| Formula | Symmetry | Method | Result |
|---|---|---|---|
| Mn6O5F7 | #38 | hybrid DFT (HSE06) | sizes of the largest moments within atomic spheres (Mn) 3.61 μB; sizes of the largest moments within atomic spheres (O) 0.10 μB |
| AuCeAsO | #129 | hybrid DFT (HSE06) | sizes of the largest moments within atomic spheres (Ce) 0.79 μB; sizes of the largest moments within atomic spheres (As) 0.13 μB |